First-principles data

[MACE-MPA-0 (machine-learned potential)] LiLaSTe in P3m1, trigonal: cell volume = 120.4 Å³, number of formula units Z = 1
[r2SCAN] KNaB10C2 in P4/nmm: cell volume = 273.3 Å³, number of atoms in the cell = 28, volume per atom = 9.760 Å³
[PBE] Ti₃Sb in I4/mcm, tetragonal: cell volume (Z = 8) = 587.5 Å³, volume per atom = 18.36 Å³
[MACE-MPA-0 (machine-learned potential)] bcc iridium: unit-cell volume (2 atoms) = 30.84 Å³, volume per atom = 15.42 Å³
[PET-OMat-S (machine-learned potential)] CsUAuTe₃ in Cmcm, orthorhombic: cell volume (Z = 4) = 885.2 Å³
[PBEsol] CoPd3 in Pm-3m: unit cell volume = 54.91 Å³, number of atoms in the cell = 4, volume per atom = 13.73 Å³
[PET-OMAD-S (machine-learned potential)] ZrPdGe in P-6m2: volume of the conventional unit cell = 50.80 Å³, number of atoms in the cell = 3
[PBEsol] Rb₂PdPtO₄ in Amm2, orthorhombic: cell volume V (Z = 2) = 342.0 Å³, volume per atom = 21.37 Å³
[r2SCAN] Mg2CdSe3 in Cc: volume of the conventional unit cell = 647.8 Å³, number of atoms in the cell = 24, volume per atom = 26.99 Å³
[PET-MAD-S 1.6 (machine-learned potential)] BaPd₂Au₄ in I4/mmm, tetragonal: unit-cell volume = 279.4 Å³, number of atoms in the cell = 14, volume per atom = 19.96 Å³
[PET-OMat-S (machine-learned potential)] rhombohedral elemental antimony: unit cell volume (hexagonal axes, 6 atoms) = 192.3 Å³
[optB88-vdW] InBN₂ in Cm, monoclinic: cell volume = 165.7 Å³, number of formula units Z = 4